Simulation summary

At the r2SCAN level, orthorhombic TaNi2Si (Pmc21) shows a conventional cell volume (Z = 6) of 295.9 Å³.
At the optB88-vdW level, BiSb3 (R-3m) shows a volume of the conventional unit cell (hexagonal axes) of 851.1 Å³ and a number of atoms in the cell of 24.
At the LDA level, monoclinic Ti4CN2O (P2/m) shows a volume of the conventional unit cell (Z = 1) of 74.68 Å³ and a volume per atom of 9.335 Å³.
At the PBEsol level, tetragonal AlIn2Se4 (I-42m) shows a cell volume (14 atoms) of 392.5 Å³.
At the r2SCAN+D3(BJ) level, rhombohedral BiBaO3 shows a unit-cell volume (hexagonal axes, 30 atoms) of 492.4 Å³.
At the r2SCAN level, hexagonal ZnCu6Ge (P-6m2) shows a unit cell volume (8 atoms) of 96.72 Å³ and a volume per atom of 12.09 Å³.
According to SG4, tetragonal AgCu5Se (P4/mmm) has a cell volume (Z = 1) of 97.41 Å³.
According to r2SCAN+rVV10, monoclinic C8H12Li2N2O13 (P21/m) has a volume of the unit cell (Z = 2) of 641.6 Å³.
According to r2SCAN, cubic CoMn3Si (P213) has a volume of the unit cell (20 atoms) of 247.6 Å³.
According to r2SCAN, orthorhombic BeIrWB3 (Pmc21) has a volume of the unit cell (12 atoms) of 115.8 Å³ and a volume per atom of 9.650 Å³.
At the r2SCAN level, monoclinic BeMg2O3 (Cc) shows a unit-cell volume of 238.8 Å³ and a number of atoms in the cell of 24.
According to HSE06+D3(BJ), monoclinic Nb2CP2 (C2/m) has a unit cell volume of 131.5 Å³ and a number of atoms in the cell of 10.
At the r2SCAN+rVV10 level, rhombohedral MoS2 (R-3m) shows a cell volume (hexagonal axes, Z = 3) of 176.1 Å³ and a volume per atom of 19.56 Å³.
At the r2SCAN+rVV10+SOC level, tetragonal PbNa2GeS4 (I-42m) shows a unit cell volume (Z = 2) of 379.0 Å³.
At the r2SCAN level, YZn2Ge2 (Cmcm) shows a unit-cell volume (20 atoms) of 367.2 Å³ and a volume per atom of 18.36 Å³.
At the PBEsol+U level, orthorhombic GaCuSSe (I212121) shows a unit cell volume (16 atoms) of 317.4 Å³.